Computed values

L12 Ni3Pt [Pm-3m], element: Pt; r²SCAN; specific surface energy of the easiest face in its most favourable termination: 1.78 J m-2; work function ϕ of the energetically favoured termination of the easiest-to-form crystal face: 5.10 eV; top-view Pt coverage of the most stable facet: 51 %